Calculated properties

crystal & space group & theory & absolute value of the nuclear quadrupole coupling constant of aluminum [MHz] & maximum aluminum nuclear quadrupole resonance (NQR) frequency [MHz] \\
\hline
Mg2ZnAl & Cm & DFT (r2SCAN) & 2.36 & 0.694 \\